First-principles data

Q: What does r2SCAN+rVV10 give for orthorhombic Tl2SeOF4 in Cmcm, #63?
A: The hole density-of-states effective mass is 1.5 mₑ, the Nv at 300 K is 4.5e+19 per cm³ and the energy spacing of the two uppermost valence bands is 0.21 eV.

Q: What does r2SCAN+rVV10 give for monoclinic C7H14AgF3O3S4Si in P2_1, #4?
A: The hole density-of-states effective mass is 5.9 mₑ, the Nv at 300 K is 3.6e+20 per cm³ and the energy spacing of the two uppermost valence bands is 0.31 eV.

Task: estimate the r2SCAN+rVV10 result for monoclinic SrTeO3·H2O in P2_1/c, #14.
Answer: hole density-of-states effective mass 5.6 mₑ, Nv at 300 K 3.3e+20 per cm³ and energy spacing of the two uppermost valence bands 0.04 eV

Q: What does r2SCAN+U+rVV10 give for monoclinic EuMnI4 (europium manganese iodide) in P2/m, #10?
A: The hole density-of-states effective mass is 11 mₑ, the Nv at 300 K is 9e+20 per cm³ and the ΔE to next VB (same spin) is 0.00 eV.

Q: What does r2SCAN+rVV10 give for LiHgO in C2/m?
A: The hole density-of-states effective mass is 2.2 mₑ, the Nv at 300 K is 8.3e+19 per cm³ and the energy spacing of the two uppermost valence bands is 0.88 eV.

Q: What does r2SCAN+rVV10 give for monoclinic RbLiSnO2 (rubidium lithium tin oxide) in C2/m, #12?
A: The hole density-of-states effective mass is 3.3 mₑ, the Nv at 300 K is 1.5e+20 per cm³ and the energy spacing of the two uppermost valence bands is 0.12 eV.

Q: What does r2SCAN+rVV10 give for monoclinic C4H12AgCsN2O8S4 in C2/c, #15?
A: The hole density-of-states effective mass is 12 mₑ, the Nv at 300 K is 1.1e+21 per cm³ and the energy spacing of the two uppermost valence bands is 0.00 eV.

Q: What does r2SCAN+rVV10 give for monoclinic MoO2Br2 in Cc, #9?
A: The hole density-of-states effective mass is 4.6 mₑ, the Nv at 300 K is 2.5e+20 per cm³ and the energy spacing of the two uppermost valence bands is 0.02 eV.